DFT-LDA gives Ca2Co3Zn [R-3m, No. 166] (remark: another spin order may be lower) a magnetic moment of 3.01 μB/formula unit.
rev-vdW-DF2 predicts that PuZn2 [Fd-3m] (remark: other calculations of this phase find no net moment) has a magnetic moment of 5.37 μB/formula unit.
r2SCAN meta-GGA gives Rb2CaZn3F12 [R-3m] a net magnetic moment of 2.00 μB/formula unit.
HSE06 hybrid DFT predicts that Ca7MgTi8O24 [I-4m2] has a total spin moment of 0.00 μB per formula unit.
r2SCAN meta-GGA predicts that Ta6Ni16Be7 [Fm-3m, No. 225] has a magnetic moment of 0.00 μB/formula unit.
r2SCAN meta-GGA gives LaCuV2O7Cl [P4/mmm, No. 123] (remark: another spin order may be lower) a magnetic moment per formula unit of 1.00 μB.
DFT (PBEsol) gives Mn2Mo [Fmmm, No. 69] (remark: another spin order may be lower) a magnetic moment of 2.37 μB per formula unit.
r2SCAN meta-GGA gives Li2ZnAl2O5 [C2/m, No. 12] a magnetic moment of 0.00 μB/formula unit.
r2SCAN meta-GGA gives La2MnN3 [P1, No. 1] a net moment per formula unit of 1.5 μB.
r2SCAN meta-GGA predicts that Cs2C(CN) [I4/mmm, No. 139] has a net magnetisation per formula unit of 0.00 μB.
r2SCAN+rVV10 predicts that K3AsS4 (potassium thioarsenate) [Pnma, No. 62] has a total spin moment of 0.00 μB per formula unit.
r2SCAN meta-GGA gives TiSi2 (titanium disilicide) [Fm-3m, No. 225] (remark: another spin order may be lower) a total magnetic moment of 0.80 μB per formula unit.
r2SCAN meta-GGA gives SmAgTiO4 [P-42_1m, No. 113] (remark: 4f moments left out) a net moment of 0.00 μB/formula unit.
DFT (PBEsol) predicts that Zr4C3 [C2/m] has a total spin moment per formula unit of 0.00 μB.
r2SCAN+D3 gives CeRh3 [Pm-3m, No. 221] a net magnetisation per formula unit of 0.00 μB.
r2SCAN+rVV10 gives GeSi2P4 [C2/m, No. 12] a magnetic moment of 0.00 μB/formula unit.
optB86b-vdW predicts that PbHSI [C2/m] has a total magnetic moment of 0.00 μB per formula unit.
r2SCAN meta-GGA gives V2FeIr9 [P4/mmm, No. 123] a magnetic moment of 0.00 μB/formula unit.
r2SCAN meta-GGA gives CoNi5 [P2/m, No. 10] (remark: another spin order may be lower) a net magnetic moment of 5.41 μB per formula unit.
r2SCAN meta-GGA predicts that Ba3Ge5 [Cmcm, No. 63] has a magnetic moment of 0.00 μB/formula unit.
r2SCAN meta-GGA predicts that YPt2Sn [P6_3/mmc, No. 194] has a net magnetisation per formula unit of 0.00 μB.
r2SCAN meta-GGA gives RhGa3 [Cmcm] a total magnetic moment per formula unit of 0.00 μB.
r2SCAN+rVV10 gives MoAl15Bi8As8 [C2, No. 5] (remark: the magnetic order is undecided) a net moment of 3.00 μB/formula unit.
DFT (PBEsol) gives CeAuGe [P6_3mc, No. 186] (remark: other calculations of this phase find no net moment) a total magnetic moment per formula unit of 0.99 μB.
DFT (PBE) gives beta-sodium azide a total magnetic moment of 0.00 μB per formula unit.
r2SCAN+SOC predicts that Co4RuNi [P-6m2] (remark: another spin order may be lower) has a total spin moment per formula unit of 7.62 μB.
r2SCAN meta-GGA gives Pu2Rh3P [R-3m] a magnetic moment per formula unit of 0.00 μB.
r2SCAN meta-GGA gives Fe3RhIr [Cmcm, No. 63] a magnetic moment per formula unit of 11.4 μB.
r2SCAN+U gives Ba3Ni2O5 [P4/nmm, No. 129] a net moment per formula unit of 0.00 μB.
r2SCAN meta-GGA gives Ni3Rh4 [Cm, No. 8] a total spin moment of 4.5 μB/formula unit.
r2SCAN meta-GGA predicts that Sn(SeO3)2 (tin(IV) selenite) [P2_1/c, No. 14] has a magnetic moment per formula unit of 0.00 μB.
r2SCAN meta-GGA gives Mg8Pd40Sb7P [I4/mmm, No. 139] a total spin moment per formula unit of 0.00 μB.